Computed values

According to r2SCAN+rVV10 with HSE06 band edges, Se vacancy in SbAsSe3 (space group Pnma) (site 4c at 0.5 0.25 0.12, in the growth that favours it most) has a midgap formation energy of 0.79 eV.